| Crystal | Symmetry | Method | Remark | Energy per atom referenced to the P213 structure [meV/atom] |
|---|---|---|---|---|
| CsCl-type CoSi | Pm-3m | AM05 | doubtful: it includes the strain energy of another functional's geometry | 205.5 |